Simulation summary

| Compound | Symmetry | Case | Method | Remark | Result | experiment |
|---|---|---|---|---|---|---|
| SrCu2Ge2 | I4/mmm | - | r2SCAN | - | Fermi-level density of states 0.31 per eV per atom | - |
| monoclinic calcium carbide (CaC2) | C2/m, No. 12 | - | r2SCAN | - | per-atom electron population of the occupied C(2p) states 3.3; occupied C 2p band centre relative to the VBM -2.08 eV | - |
| tetragonal Nb2GeSiSb2 | P-4m2, No. 115 | (001) surface, Sb-terminated, with Nb beneath | r2SCAN | - | vacuum work function 4.9 eV | - |
| cubic rubidium chromium selenide (Rb3CrSe4) | I-43m, No. 217 | - | SevenNet-l3i5 (machine-learned potential) | - | lowest q = 0 optical phonon frequency ν_opt (minus sign if imaginary) 37.71 cm^-1 | - |
| tetragonal intermetallic Mn3Pt | P-4m2, No. 115 | - | r2SCAN | - | shear modulus of elasticity 61.7 GPa; tensile modulus 158 GPa; transverse contraction ratio 0.28; density ρ 10.3 g/cm³; hydrostatic bulk modulus 122 GPa; universal elastic anisotropy index 2.8 | Mn3Pt (Pm-3m): bulk modulus = 111 GPa |
| P63/mcm Nb5N6(0001) on Pnnm InS(010) | - | - | r2SCAN+rVV10 | this method failed a lab check: work of separation | work of separation 2.09 J/m2 | - |
| tetragonal lanthanum boride (LaB6) | P4/mmm, No. 123 | at the lattice parameters of PuB6 | r2SCAN | - | c33 529.9 GPa; c44 107.9 GPa; VRH Poisson's ratio 0.198; v_L (polycrystal) 9.084 km/s; isotropic aggregate V_S 5.572 km/s; elastic-constant Debye temperature T_D 851.6 K | unstrained LaB6 (Pm-3m): Poisson's ratio = 0.2, Debye temperature = 438 K (calorimetric) |
| MoPt2Ag | P4/mmm | - | r2SCAN | - | Mo 4d partial density of states at the Fermi level per eV per Mo atom 0.98; Pt 5d partial density of states at the Fermi level per eV per Pt atom 0.43; Ag 4d partial density of states at the Fermi level per eV per Ag atom 0.076 | - |
| film of tetragonal AlInAs2 (100) [zincblende (110)] on cubic GaAs (110) | - | - | r2SCAN+rVV10 | - | work of separation 1.78 J/m2; closest atomic contact across the interface 2.43 Å; potential step due to the interface dipole 0.01 eV | - |
| monoclinic In3SbS6 | P21/m, No. 11 | - | r2SCAN+rVV10 | - | cell volume per atom 23 A^3/atom | - |
| rhombohedral yttrium indium selenide (YInSe2) | R-3m, No. 166 | - | r2SCAN+SOC | The undoped crystal's own electrons and holes change the coefficient by 10 μV/K or more up to 10¹⁸ per cm³ at 900 K, and the second set's often at heavier doping and lower temperature too. Those values hang on the gap, and on giving electrons and holes the same relaxation time. r2SCAN usually makes a gap too narrow. HSE06 gives these bands a gap of 1.15 eV | undoped conductivity σ divided by scattering time τ at 600 K 0.0018 ×10¹⁸ per Ω m s; undoped conductivity σ divided by scattering time τ at 900 K 0.056 ×10¹⁸ per Ω m s | - |
| monoclinic intermetallic WAl4 | Cm, No. 8 | - | r2SCAN | - | elastic constant C44 69.6 GPa; elastic constant C55 80.7 GPa; elastic constant C66 79.7 GPa; elastic constant C15 17.8 GPa; elastic constant C25 -2.1 GPa; elastic constant C35 13.9 GPa | - |
| Rh3Cu2Ag2 | I4mm | - | r2SCAN | - | density ρ 10.93 g/cm³; mean nearest-neighbour distance 2.632 Å | - |
| orthorhombic strontium zinc arsenide (Sr2ZnAs2) | Ibam, No. 72 | - | r2SCAN+rVV10 | - | root-mean-square displacement of arsenic atoms along a at 298 K 0.102 Å; rms displacement u_rms of As along [010] at T = 298 K 0.096 Å; r.m.s. amplitude of thermal vibration of As along the c-axis at T = 298 K 0.092 Å | - |
| rhombohedral mercury tin selenide (HgSn9Se18) | R-3m, No. 166 | - | r2SCAN+rVV10 | - | shear modulus of elasticity 12 GPa; tensile modulus 31 GPa | - |
| trigonal Mo2SSeTe2 | P3m1, No. 156 | - | r2SCAN+D3(BJ) | without LO-TO splitting | highest Γ-point phonon frequency 420 cm^-1 | - |
| hexagonal calcium tin sulfide (Ca3Sn2S7) | P63, No. 173 | - | r2SCAN+rVV10 shifted to the HSE06 gap | - | calculated blueshift of the absorption onset from the bandgap 0.58 eV; direct absorption onset at α = 10 μm⁻¹ 3.69 eV; coefficient of direct absorption for 589 nm light 0.00 per μm; ideal PCE at 0.5 μm absorber thickness (direct transitions only) 3.6 % | - |
| chalcopyrite CuInSe2 | I-42d, No. 122 | - | r2SCAN | - | optical dielectric constant (real part, 633 nm) 8.0; imaginary part of the dielectric function at 633 nm 8.2 | - |
| trigonal SbSe2 | P-3m1, No. 164 | isolated sheet, 2 monolayers | r2SCAN+rVV10 | - | cleavage energy E_cl 0.3 J/m2 | - |
| Li2AgIn8 | P4/mmm | - | r2SCAN | - | interband contribution to ε_2 at 0.5 eV 129; interband contribution to ε_2 at 0.75 eV 71; interband contribution to ε_2 at 1 eV 57; interband contribution to ε_2 at 1.25 eV 48; interband contribution to ε_2 at 1.5 eV 36; interband contribution to ε_2 at 2 eV 17 | - |
| trigonal indium gallium aluminum arsenide (In2GaAl3As6) | P3m1, No. 156 | neutral Al vacancy (site 1 of 3), 36 atoms/cell | mBEEF | doubtful | total spin moment m_s of the cell 0.333 μ_B; maximum spin magnetic moment on a single atom 0.037 μ_B | - |
| hexagonal intermetallic ScNiGa | P-62m, No. 189 | uniaxial [1-100] strain of +1.5% | r2SCAN | doubtful | D(E) averaged from about 0.2 eV below to about 0.2 eV above E_F 0.706 states/eV per atom; energy relative to the unstrained structure 1.349 meV/atom | - |
| triclinic NH4Ge3O4(BO4) | P-1, No. 2 | - | r2SCAN | - | elastic constant C45 -2.9 GPa; elastic constant C46 -2.0 GPa; elastic constant C56 9.0 GPa | - |
| monoclinic molybdenum aluminum silicide (Mo3Al2Si4) | C2, No. 5 | - | r2SCAN | - | shear modulus of elasticity 147 GPa; tensile modulus 355 GPa; transverse contraction ratio 0.20; density ρ 6.04 g/cm³; hydrostatic bulk modulus 199 GPa; universal elastic anisotropy index 0.06 | - |
| trigonal Mg2Ga2TeS4 | P-3m1, No. 164 | - | rev-vdW-DF2 | - | net spin moment 0.0 Bohr magnetons per atom | - |
| Y4Hf3O12 | P-1 | - | HSE06 | - | calculated energy band gap 6.1 eV | - |
| half-Heusler VCoSb | - | - | r2SCAN | - | V spin moment magnitude (with SOC) 1.56 μ_B; Co spin moment magnitude (with SOC) 0.73 μ_B; net spin moment with SOC 1.00 μB per formula unit | - |
| monoclinic cesium ruthenium silver hydride (CsRuAgH6) | Cm, No. 8 | - | r2SCAN | - | first-neighbor distance r(Ru–H) 1.63 Å; first-neighbor distance r(Ag–H) 1.90 Å; first-neighbor distance r(Cs–H) 2.90 Å | - |
| monoclinic Ba4AsPBr2 | P2/m, No. 10 | - | HSE06 | - | calculated energy band gap 1.8 eV | - |
| BaMg5Bi4 | P-3m1 | Al on Mg's site, site 2d at 1/3 2/3 0.2 | HSE06 | - | (1+/0) charge transition level above the VBM 0.59 eV; (1+/0) charge transition level below the CBM 0.00 eV | - |
| triclinic calcium aluminum gallium oxide (CaAl2Ga2O7) | P-1, No. 2 | - | PBEsol | - | average high-frequency dielectric constant 3.116; static refractive index n(0) averaged over directions 1.765 | - |
| W5Re2C7 | Amm2 | neutral C vacancy, C-rich | r2SCAN | - | energy of formation 2.5 eV | - |